compound & symmetry & case & functional & remark & result \\
\hline
Ca2PdAu & P21/m & (010) surface, 4.5 Å film & MS0 & doubtful & density of states within about 0.2 eV of the Fermi level 0.536 states/eV per atom \\
Sc$_5$Co$_2$Sb & I4/mcm, tetragonal & - & r²SCAN & - & magnetisation 0.012 T; spin polarisation at Fermi level -4 % \\
HfMoAl & Amm2, orthorhombic & - & r²SCAN & - & reflectance (450 nm) 56 %; reflectance (550 nm) 58 %; reflectance (633 nm) 60 %; reflectance (650 nm) 60 % \\
Cu$_5$Cr$_2$O$_{10}$ & P$\bar{1}$, triclinic & - & r²SCAN & - & site moments (Cr) -0.19 μB \\
MgAg$_8$Ga$_2$ & C2/m, monoclinic & - & r²SCAN & - & elastic constant (C11) 130 GPa; elastic constant (C12) 86.5 GPa; elastic constant (C13) 58.3 GPa; elastic constant (C22) 110 GPa; elastic constant (C23) 88.3 GPa; elastic constant (C33) 141 GPa \\
CsNi(CN)2Cl & I4/mmm & - & r²SCAN & - & mean on site force constant (Cs) 19 N/m; mean on site force constant (Ni) 276 N/m; mean on site force constant (C) 731 N/m; mean on site force constant (N) 672 N/m; mean on site force constant (Cl) 44 N/m \\
Ti$_5$Ta$_2$Nb$_4$ & C2/m, monoclinic & - & r²SCAN & - & log moment slope with log volume 6.14; hydrostatic bulk modulus 132 GPa \\
Ba$_2$Cu$_2$RhF$_{12}$ & P$\bar{1}$, triclinic & - & r²SCAN & - & formation energy -2.71 eV/atom \\
Mg$_4$Rh$_7$Ge$_6$ & Im$\bar{3}$m, cubic & - & r²SCAN & - & electrons per atom (filled shells, Rh 4d) 8.5; band centre from the Fermi level (filled shells, Rh 4d) -2.42 eV; electrons per atom (filled shells, Ge 4s) 1.5; band centre from the Fermi level (filled shells, Ge 4s) -8.86 eV; electrons per atom (filled shells, Ge 4p) 3.0; band centre from the Fermi level (filled shells, Ge 4p) -3.38 eV \\
Mg$_2$Zr$_2$Zn & - & slab cut parallel to the (001) plane, thickness ≈ 10 Å, indices referred to the ordered cell, Hg substituted for the outermost Mg & HISS+SOC & - & work function 4.01 eV \\
Ta$_3$Pd$_3$Te$_{14}$ & P2$_1$/m, monoclinic & V$_{\mathrm{Te}}^{×}$, μ_Te at the Te-rich limit & r2SCAN+rVV10 & - & formation energy 1.16 eV \\
NaMnGe2O6 & C2/c & - & r2SCAN+U & - & electron density of states mass 1.6 m_e; effective density of conduction states at 300 K 5.2e+19 per cm³; distance to the next conduction band of its spin 0.02 eV; distance to the conduction bottom of the other spin 1.87 eV; hole mass 4.0 m_e; hole density of states mass 3.8 m_e \\
Ti$_2$AuAg$_3$ & P4mm, tetragonal & - & PET-OMat-S (machine-learned potential) & - & lowest optical phonon at the zone centre (negative if imaginary) 76.29 cm⁻¹ \\
LaErS$_3$ & Pnma, orthorhombic & - & r²SCAN & - & electron effective mass 0.48 m_e \\
Li$_3$B$_7$O$_{12}$ & P$\bar{1}$, triclinic & CB electrons & r2SCAN + SOC & - & Seebeck coefficient at 900 K (doping 1e+18 per cm³) -598 μV/K; Seebeck coefficient at 900 K (doping 1e+19 per cm³) -400 μV/K; Seebeck coefficient at 900 K (doping 1e+20 per cm³) -210 μV/K; Seebeck coefficient at 900 K (doping 1e+21 per cm³) -57 μV/K \\
SnP$_2$O$_6$ (stannous metaphosphate) & Pbca, orthorhombic & - & r2SCAN+rVV10 & - & electrons per atom (filled shells, O 2p) 4.9; band centre from the valence band top (filled shells, O 2p) -4.06 eV \\
BaSrMgSbAs & Cmc21 & at 600 K & r2SCAN+rVV10 & - & lattice thermal conductivity 1.1 W/(m K); isotopically pure lattice thermal conductivity 1.1 W/(m K); lattice thermal conductivity in 100 nm grains 0.87 W/(m K); lattice thermal diffusivity 0.86 mm²/s; isochoric heat capacity 1.24 MJ/(m³ K); heat capacity weighted anharmonic linewidth percent of frequency 3.2 \\
Mg$_4$Co$_2$In$_5$ & P2/m, monoclinic & - & r²SCAN & - & states at the Fermi level per eV per atom of its element (Co 3d) 0.62; states at the Fermi level per eV per atom of its element (In 5s) 0.074; states at the Fermi level per eV per atom of its element (In 5p) 0.41 \\
Mn$_2$Ga$_2$AlSi & Pmm2, orthorhombic & - & r²SCAN & the magnetic order is undecided & largest atomic moment 2.85 μB; magnetisation 0.00 T; size of the spin polarisation at Fermi level 0.00 %; lead of parallel spins over the best other order -169 meV per magnetic atom \\
SrMg$_2$SnGe & I4mm, tetragonal & - & r²SCAN & - & states at the Fermi level 0.24 per eV per atom \\
CrP$_2$Se$_6$ & R3, rhombohedral & - & r2SCAN+rVV10 & - & barrier to sliding 1.20 meV/Å²; barrier to sliding, at the harder gap if there are two 1.20 meV/Å² \\
ScCuIn & P-62m & - & r²SCAN & - & states at the Fermi level per eV per atom of its element (Sc 3d) 0.58; states at the Fermi level per eV per atom of its element (Cu 3d) 0.056; states at the Fermi level per eV per atom of its element (In 5s) 0.020; states at the Fermi level per eV per atom of its element (In 5p) 0.19 \\
KLiCdO$_2$ & C2/m, monoclinic & - & r2SCAN50+SOC & - & volume 14.8 Å³/atom \\
Al$_2$Ge$_3$As$_4$ & P$\bar{3}$m1, trigonal & - & HSE06 & - & magnetic moment 0.00 μB/atom \\